orthorhombic FeKO2 (space group Pna2_1, No. 33) by r2SCAN+U -> cell volume V 257.3 Å³, number of atoms in the cell 16
orthorhombic ThLiRbSe3 (space group Cmcm, No. 63) by r2SCAN+rVV10 -> cell volume V 704.6 Å³, number of atoms in the cell 24, volume per atom 29.36 Å³